- IrPtAg₂Al₄ in #99: PBEsol volume of the unit cell (8 atoms) 119.7 Å³
- Eu3Hg2 in P4/mbm: r2SCAN volume of the unit cell (10 atoms) 322.8 Å³